First-principles data

Crystal; Symmetry; Theory; Plasma frequency [eV]; Rms Fermi velocity [×10⁵ m/s]; Resistivity times mean free path [×10⁻¹⁶ Ω m²]; Lowest plasma frequency [eV]; Highest plasma frequency [eV]; Resistivity times mean free path along best axis [×10⁻¹⁶ Ω m²]
BaMg2PtAg; I4mm; r²SCAN; 4.53; 6.58; 17.1; 4.39; 4.80; 16.5
YWFe11; Imm2; r²SCAN; 2.44; 2.24; 20.3; 2.20; 2.56; 18.9